Simulation summary

We ran DFT-r2SCAN on TlAs [C2/m, No. 12] and found that its cell volume is 228.9 Å³ and its number of atoms in the cell is 8.

When cubic Cs2AgBiCl6 is calculated with HSEsol, the unit cell volume (40 atoms) is 1226 Å³.

We ran MACE-MPA-0 (machine-learned potential) on ZrPd3Si5 [Imm2, No. 44] and found that its unit cell volume is 310.8 Å³, its number of formula units Z is 2 and its volume per atom is 17.27 Å³.

We ran DFT-PBEsol on MoB3 [R-3m] and found that its volume of the conventional unit cell (hexagonal axes, Z = 6) is 216.8 Å³.

When Li2Sr2O3 [I2_13, No. 199] is calculated with DFT-HSE06, the unit cell volume (28 atoms) is 439.9 Å³.

We ran DFT-PBEsol on AlGaO3 [R3c] and found that its unit-cell volume (hexagonal axes) is 273.4 Å³ and its number of atoms in the cell is 30.

We ran DFT-r2SCAN on Eu5Ru2O12 [C2/m, No. 12] and found that its unit cell volume (38 atoms) is 525.2 Å³.

When HfVP2 [Imm2, No. 44] is calculated with MACE-MPA-0 (machine-learned potential), the cell volume V (8 atoms) is 124.8 Å³ and the volume per atom is 15.59 Å³.

We ran MACE-MPA-0 (machine-learned potential) on PbSi3CGe3 [R3m, No. 160] and found that its cell volume (hexagonal axes, Z = 3) is 505.2 Å³.

When AgInW2O8 [P2/c, No. 13] is calculated with PET-MAD-S 1.6+D3(BJ) (machine-learned potential), the conventional cell volume (Z = 2) is 298.8 Å³.

We ran r²SCAN+D3(BJ) on GeZr2O6 [Cm, No. 8] and found that its volume of the unit cell (18 atoms) is 222.9 Å³ and its volume per atom is 12.38 Å³.

When Ru3GaGe2 [Cmmm, No. 65] is calculated with DFT-r2SCAN, the unit cell volume (12 atoms) is 162.4 Å³.